Within r²SCAN+rVV10, triclinic TiF<sub>4</sub> (space group P-1, No. 2) is found to have a modulus of rigidity of 11.7 GPa, a Young's modulus of elasticity of 29.3 GPa, a Poisson's ratio of 0.25, a density of 3.21 g/cm3, a hydrostatic bulk modulus of 17.8 GPa and a universal elastic anisotropy index of 2.9. In the lab, TiF4 (Pnma) shows a density of 2.84 g/cm³ (powder, 283 K).

Within r²SCAN, yavapaiite-type BaSn(PO<sub>4</sub>)<sub>2</sub> is found to have a modulus of rigidity of 42 GPa and a Young's modulus of elasticity of 104 GPa.

AuSe2O5 (space group C2/c) was studied in r²SCAN+rVV10, where its modulus of rigidity equals 15.8 GPa, its Young's modulus of elasticity equals 39.8 GPa, its Poisson's ratio equals 0.26, its density equals 6.05 g/cm3, its hydrostatic bulk modulus equals 27.9 GPa and its universal elastic anisotropy index equals 0.75.

chalcopyrite CdSnP<sub>2</sub> was studied in r²SCAN+rVV10, where its modulus of rigidity equals 31 GPa and its Young's modulus of elasticity equals 81 GPa.